First-principles data

With HSE06+SOC, we obtain for Al0.5Ga0.5As0.5P0.5/Ge on GaAs(110) (remark: this method failed a lab check: barrier for electrons) a conduction band offset of Ge with respect to Al0.5Ga0.5As0.5P0.5 of -0.204 eV.

With HSE06+SOC, we obtain for the interface of GaAs with In0.4375Al0.5625As0.375P0.625 grown on GaAs(001) a conduction band offset of In0.4375Al0.5625As0.375P0.625 with respect to GaAs of 0.191 eV, a valence band offset of GaAs with respect to In0.4375Al0.5625As0.375P0.625 of 0.523 eV, a calculated band gap Eg of GaAs of 1.304 eV and a calculated band gap Eg of In0.4375Al0.5625As0.375P0.625 of 2.019 eV.

Calculations on the interface of In0.1875Ga0.8125As with In0.375Ga0.625As grown on InP(001) with HSE06+SOC yield a conduction band offset of In0.375Ga0.625As with respect to In0.1875Ga0.8125As of -0.081 eV, a valence band offset of In0.1875Ga0.8125As with respect to In0.375Ga0.625As of 0.057 eV, a calculated band gap Eg of In0.1875Ga0.8125As of 0.626 eV and a calculated band gap Eg of In0.375Ga0.625As of 0.602 eV.

Calculations on In0.375Al0.625As/In0.5625Al0.4375As on InP(001) with HSE06+SOC yield a conduction band offset of In0.5625Al0.4375As with respect to In0.375Al0.625As of -0.255 eV, a valence band offset of In0.375Al0.625As with respect to In0.5625Al0.4375As of -0.063 eV, a calculated band gap Eg of In0.375Al0.625As of 1.611 eV and a calculated band gap Eg of In0.5625Al0.4375As of 1.293 eV.